Y8GeP3Te4 (R-3m) / r²SCAN+rVV10 / width of hyperbolic range 0.33 eV / mean interband ε2 from 800 to 2500 nm 1.5
cubic perovskite MgCsF3, started as I4/mcm / HSE06+BSE / binding energy of the lowest direct exciton 1.145 eV / energy of the lowest bright exciton 7.865 eV / refractive index at 589 nm with excitons 1.617
K3CdH5 (I4/mcm) / r2SCAN / electrons per atom (filled shells, K 3p) 6.0 / band centre from the valence band top (filled shells, K 3p) -13.18 eV / electrons per atom (filled shells, Cd 4d) 9.9 / band centre from the valence band top (filled shells, Cd 4d) -7.38 eV / electrons per atom (filled shells, H 1s) 1.6 / band centre from the valence band top (filled shells, H 1s) -1.38 eV
Bi2Ir (P21/c) / r2SCAN / adsorption energy of H by r2SCAN -0.62 eV / adsorption energy of CO by r2SCAN -2.10 eV / adsorption energy of H less that of CO by r2SCAN 1.48 eV
ReLi5N4 (Pmmn), conduction electrons / r²SCAN + SOC / Seebeck coefficient at 600 K (doping 1e+18 per cm³) -692 μV/K / Seebeck coefficient at 600 K (doping 1e+19 per cm³) -494 μV/K / Seebeck coefficient at 600 K (doping 1e+20 per cm³) -299 μV/K / Seebeck coefficient at 600 K (doping 1e+21 per cm³) -130 μV/K
BaPdO3 (P63/mmc) / r2SCAN / r2SCAN gap without the coupling 1.79 eV
SnRaNa2 (Pmmn) / r2SCAN / states at the Fermi level per eV per atom of its element (Ra 6d) 0.013 / states at the Fermi level per eV per atom of its element (Sn 5s) 0.003 / states at the Fermi level per eV per atom of its element (Sn 5p) 0.073
Os2ReZr6 (I4/mcm) / r2SCAN / volume 21 Å³ per atom
Cu7Rh3 (C2/m) / PBEsol / volume 12 Å³ per atom
ZrGa2O3 (P21/c) / r2SCAN / energy above competing phases 40 meV/atom / cohesive energy 5.74 eV/atom
1L-MoSSe (S side down)/Mo(111) / r²SCAN+rVV10 / unrelaxed work of separation 2.345 J/m² / spacing 1.783 Å / work function of the contact 4.029 eV / change of vacuum level on adding the sheet 0.268 eV
BeHg2Te3 (Cmc21), hole-type charge carriers / r²SCAN + SOC (remark: The undoped crystal's own electrons and holes change the coefficient by 10 μV/K or more up to 10¹⁸ per cm³ at 900 K, and the second set's often at heavier doping and lower temperature too. Those values hang on the gap, and on giving electrons and holes the same relaxation time. r2SCAN usually makes a gap too narrow. HSE06 gives these bands a gap of 0.93 eV) / Seebeck coefficient at 900 K (doping 1e+18 per cm³) 237 μV/K / Seebeck coefficient at 900 K (doping 1e+19 per cm³) 372 μV/K / Seebeck coefficient at 900 K (doping 1e+20 per cm³) 201 μV/K / Seebeck coefficient at 900 K (doping 1e+21 per cm³) 68 μV/K
TiSiC2 (R3m), +2% biaxial strain in the (0001) plane / PBEsol (remark: doubtful) / static permittivity 21
cubic spinel In2CdO4 / HSE06 / calculated band gap 2.5 eV
Fm-3m Rb2Te(111)/R-3c Ga2O3(0001) stack / r²SCAN+rVV10 / work of separation 0.58 J/m² / shortest distance across 2.59 Å / interface dipole -1.20 eV
Al9Ni2Ca (I41/amd) / r2SCAN / electrons per atom (filled shells, Ni 3d) 8.9 / band centre from the Fermi level (filled shells, Ni 3d) -2.76 eV / electrons per atom (filled shells, Al 3p) 2.3 / band centre from the Fermi level (filled shells, Al 3p) -4.32 eV
Al3YO6 (C2/c) / r2SCAN / nearest neighbours (Al–O) 1.74 Å / nearest neighbours (Y–O) 2.32 Å
Zn2TaN3 (Cmc21), (010) surface / r2SCAN / adsorption energy of whole CH4 in r2SCAN -0.63 eV
CuTi6P2 (P-62m) / r2SCAN / states at the Fermi level 0.70 per eV per atom
C14H18MgO (C2/c) / r²SCAN+rVV10 / energy above hull 232 meV/atom / cohesive energy 4.66 eV/atom / density 1.32 g/cm³
TiCs2O2S (Cmcm) / r2SCAN / quadrupole coupling size (Ti) 46.8 MHz / highest NQR line (Ti) 9.88 MHz / field gradient Vzz (O) 1.66 ×10²¹ V/m² / field gradient's asymmetry (O) 0.14 / quadrupole coupling size (O) 1.03 MHz / highest NQR line (O) 0.307 MHz
AlGa4N5 (I-4) / HISS / transverse speed of sound in a polycrystal 4.729 km/s / elastic Debye temperature 704.2 K
Pm-3m BaSnO3(110) covered by P-4m2 AlGaAs2(112) [zincblende (110)], lattice match 4 / r²SCAN+rVV10 with HSE06 band edges / valence offset (film less substrate) 3.02 eV / conduction offset (film less substrate) 2.19 eV
NaBS2O8 (P2/c), conduction electrons / r²SCAN + SOC / highest power factor over relaxation time (300 K) 3.2 ×10¹⁰ W/(m K² s) / highest power factor over relaxation time (600 K) 8.9 ×10¹⁰ W/(m K² s) / highest power factor over relaxation time (900 K) 16 ×10¹⁰ W/(m K² s)
SnV4C2Sb (P-6m2) / r2SCAN / unscreened plasma energy of free electrons 4.09 eV / least unscreened plasma energy over polarisations 2.92 eV / lowest plasmon 17.55 eV / plasmonic quality −ε1/ε2 at 633 nm 0.08 / sunlight absorbed by an opaque piece 41 % / daylight through a 10 nm film 29 %
In6YCa (P4/mmm) / r2SCAN / colour CIELAB (L*) 91 / colour CIELAB (a*) 0.00 / colour CIELAB (b*) 3 / colour CIELAB (C*) 3
V2MgSr2O8 (R-3m) / DD-r²SCANH / calculated band gap 6.3 eV
Ga2Zn2Rh2Mg (R-3m) / r2SCAN / unscreened plasma energy of free electrons 5.59 eV / least unscreened plasma energy over polarisations 4.10 eV / lowest plasmon 15.20 eV / sunlight absorbed by an opaque piece 40 % / daylight through a 10 nm film 32 % / width of hyperbolic range 0.00 eV
CaIn2Te4 (I422) / r²SCAN+rVV10 / field gradient Vzz (Ca) 0.24 ×10²¹ V/m² / field gradient's asymmetry (Ca) 0.00 / quadrupole coupling size (Ca) 0.240 MHz / highest NQR line (Ca) 0.051 MHz / field gradient Vzz (In) 1.88 ×10²¹ V/m² / field gradient's asymmetry (In) 0.28
Mn2BaC2 (I4/mmm) / r²SCAN + SOC / orbital moments (spins along c, Mn) -0.011 μB
VMnAsO6 (P-31c) / r²SCAN+U / other spins edge below the valence band top 1.46 eV / other spins edge above the conduction band bottom 0.20 eV
ε-In2S3, neutral S vacancy, S-rich / r2SCAN / change of net moment 0.0 μB